Computed values

We ran r²SCAN+rVV10 and r²SCAN on orthorhombic Ba(OH)2·H2O (Pmc21) and found that its largest thickness-shear coupling k² is 3.7 %, its highest transverse thin-film piezoelectric coefficient e_31,f is 0.29 C/m² and its (e_31,f²/ε)_max is 1.3 GPa.
When trigonal YInTeO6 (P312) is calculated with r²SCAN, the largest thickness-shear coupling k² is 0.7 %, the highest transverse thin-film piezoelectric coefficient e_31,f is 0.38 C/m² and the (e_31,f²/ε)_max is 1.4 GPa.